DFT results

Formula; Space group; Functional; Net moment [μB/formula unit]
Al2GeSb2; Pmm2; r²SCAN+rVV10; 0.00
K2NaInO3; Cmme; r2SCAN; 0.00